Task: estimate the r2SCAN meta-GGA result for intermetallic Ca6Rh2Pd (Immm).
Answer: mean Bader charge on calcium atoms 1.16 e, mean Bader charge on rhodium atoms -2.39 e and mean Bader charge on palladium atoms -2.18 e

Task: estimate the r2SCAN meta-GGA result for La3Zn3Ga2 (Cmcm).
Answer: mean Bader charge on lanthanum atoms 1.28 e, mean Bader charge on zinc atoms -0.68 e and mean Bader charge on gallium atoms -0.90 e

Q: What does r2SCAN meta-GGA give for intermetallic MgTiPtGa (F-43m)?
A: The mean Bader charge on magnesium atoms is 1.61 e, the mean Bader charge on titanium atoms is 1.39 e, the mean Bader charge on platinum atoms is -2.24 e and the mean Bader charge on gallium atoms is -0.76 e.

Q: What does r2SCAN meta-GGA give for LaYSi3 (lanthanum yttrium silicide) (Cmcm)?
A: The mean Bader charge on lanthanum atoms is 1.36 e, the mean Bader charge on yttrium atoms is 1.53 e and the mean Bader charge on silicon atoms is -0.97 e.

Q: What does r2SCAN meta-GGA give for HfTiP2 (P-6m2)?
A: The mean Bader charge on hafnium atoms is 1.76 e, the mean Bader charge on titanium atoms is 1.52 e and the mean Bader charge on phosphorus atoms is -1.64 e.

Q: What does r2SCAN+rVV10 give for C15H15F3O (P21)?
A: The mean Bader charge on oxygen atoms is -1.13 e and the mean Bader charge on fluorine atoms is -0.68 e.

Q: What does r2SCAN meta-GGA give for intermetallic Rh3Pt3Zn2 (Pmmm)?
A: The mean Bader charge on rhodium atoms is -0.05 e, the mean Bader charge on platinum atoms is -0.41 e and the mean Bader charge on zinc atoms is 0.70 e.

Task: estimate the r2SCAN+U result for Ca2CoPoO6 (P21/c).
Answer: mean Bader charge on calcium atoms 1.61 e, mean Bader charge on cobalt atoms 1.47 e, mean Bader charge on polonium atoms 2.90 e and mean Bader charge on oxygen atoms -1.27 e

Q: What does r2SCAN meta-GGA give for Hf6FeP2 (hafnium iron phosphide) (P-62m)?
A: The mean Bader charge on hafnium atoms is 0.99 e, the mean Bader charge on iron atoms is -1.99 e and the mean Bader charge on phosphorus atoms is -1.98 e.

Task: estimate the r2SCAN+rVV10 result for La2ZnSe4 (lanthanum zinc selenide) (Fd-3m).
Answer: mean Bader charge on lanthanum atoms 1.83 e, mean Bader charge on zinc atoms 0.91 e and mean Bader charge on selenium atoms -1.14 e

Q: What does r2SCAN meta-GGA give for Sm2OSeF2 (P63/m)?
A: The mean Bader charge on samarium atoms is 2.18 e, the mean Bader charge on oxygen atoms is -1.38 e, the mean Bader charge on selenium atoms is -1.32 e and the mean Bader charge on fluorine atoms is -0.83 e.

Q: What does r2SCAN meta-GGA give for Ti3C2O (C2/m)?
A: The mean Bader charge on titanium atoms is 1.78 e, the mean Bader charge on carbon atoms is -1.95 e and the mean Bader charge on oxygen atoms is -1.44 e.